compound	space group	functional	result
monoclinic In3Se2S2	C2/m	r2SCAN+rVV10	unit cell volume (14 atoms) 329.0 Å³
tetragonal BaPd2Al2	I4/mmm	PBEsol	unit cell volume 209.7 Å³; number of atoms in the cell 10
Y2OBr2	C2/m	vdW-DF3-opt2	unit-cell volume 503.2 Å³; number of atoms in the cell 20
Zn3Ge2Te5	R3m	r2SCAN+rVV10	cell volume V (hexagonal axes) 835.2 Å³; number of formula units Z 3
Cs2Al2N2S	C2/m	PBEsol+D3(BJ)	unit cell volume (14 atoms) 271.7 Å³
rock-salt CaS	Fm-3m	r2SCAN	unit cell volume (8 atoms) 185.6 Å³
monoclinic GeTiO4	P2_1	SevenNet-0 (machine-learned potential)	volume of the unit cell (Z = 2) 240.2 Å³
monoclinic FeCoNi4	P2_1/m	PET-OMat-S (machine-learned potential)	unit cell volume 131.0 Å³; number of atoms in the cell 12; volume per atom 10.91 Å³